{"compound": "N3VZn2", "space_group": "Cmc2_1, #36", "system": "free holes", "method": "r2SCAN + SOC", "thermoelectric power (TEP) at room temperature with doping of 1e+18 per cubic centimetre [μV/K]": 586, "thermoelectric power (TEP) at room temperature with doping of 1e+19 per cubic centimetre [μV/K]": 389, "thermoelectric power (TEP) at room temperature with doping of 1e+20 per cubic centimetre [μV/K]": 202, "thermoelectric power (TEP) at room temperature with doping of 1e+21 per cubic centimetre [μV/K]": 66}
{"compound": "CGaTa2 MAX phase", "space_group": "P6_3/mmc, #194", "system": "at 4 GPa", "method": "rSCAN", "N(E) within ~0.2 eV of EF [states/eV per atom]": 0.347}